DFT results

Q: What does DFT (PBE) give for MoNi4Pd4 [I4/mmm]?
A: The cell volume is 241.0 Å³ and the number of atoms in the cell is 18.

Task: estimate the MACE-MPA-0 (machine-learned potential) result for HfSiN2O [Cc].
Answer: cell volume 304.2 Å³ and number of formula units Z 4

Task: estimate the MACE-MPA-0 (machine-learned potential) result for HfVCo2B6 [C2/m].
Answer: unit cell volume 339.0 Å³ and number of atoms in the cell 40

Q: What does DFT (r2SCAN) give for LaZn13 [Fm-3c]?
A: The unit cell volume (Z = 8) is 1749 Å³.

Q: What does PET-OMat-S+D3(BJ) (machine-learned potential) give for CsInBr3 [Imm2]?
A: The unit cell volume is 870.7 Å³, the number of atoms in the cell is 20 and the volume per atom is 43.53 Å³.

Task: estimate the MACE-MPA-0 (machine-learned potential) result for Sr3PbO4 [Pm-3m].
Answer: volume of the unit cell 142.4 Å³ and number of atoms in the cell 8

Q: What does DFT (r2SCAN) give for YbRh [Pm-3m]?
A: The unit cell volume is 37.96 Å³ and the number of formula units Z is 1.

Task: estimate the DFT (PBE) result for K2NiZrO4 [F-43m].
Answer: conventional cell volume (32 atoms) 697.5 Å³

Task: estimate the r2SCAN+D3(BJ) result for C6N6O3 [P2_1].
Answer: cell volume 383.6 Å³ and number of atoms in the cell 30

Q: What does DFT (r2SCAN) give for Ca2Au2Bi [Cmmm]?
A: The conventional cell volume is 253.3 Å³, the number of atoms in the cell is 10 and the volume per atom is 25.33 Å³.

Task: estimate the EAM (force field) result for Mg2Cu [P6_222] (remark: doubtful: it relaxed to a cell whose proportions differ from the given one's by over 8%).
Answer: unit cell volume (18 atoms) 352.8 Å³

Task: estimate the SevenNet-0 (machine-learned potential) result for ordered Mo3Sb0.5As0.5 [Pm-3].
Answer: cell volume 127.4 Å³ and number of atoms in the cell 8

Q: What does revPBE+D3 give for thallium selenide iodide (Tl6SeI4) [P4/mnc]?
A: The unit cell volume is 819.1 Å³ and the number of formula units Z is 2.

Task: estimate the DFT (PBEsol) result for CaZn2Al2Se6 [P1].
Answer: cell volume 281.4 Å³, number of atoms in the cell 11 and volume per atom 25.58 Å³

Task: estimate the DFT (r2SCAN) result for U2TiC2 [P2/c].
Answer: conventional cell volume 558.0 Å³ and number of atoms in the cell 40

Q: What does MACE-MPA-0 (machine-learned potential) give for CsCl-type cobalt monoaluminide?
A: The cell volume V is 23.16 Å³ and the number of formula units Z is 1.